Calculated properties

Compound & Symmetry & Method & Result \\
\hline
CaCu$_{2}$Ge$_{2}$ (calcium copper germanide) & I4/mmm & PET-OMat-S (machine-learned potential) & volume of the unit cell (10 atoms) 176.5 Å³; volume per atom 17.65 Å³ \\
ScCuSe$_{2}$ (scandium copper selenide) & C2/m & r²SCAN & unit cell volume 333.2 Å³; number of formula units Z 4; volume per atom 20.82 Å³ \\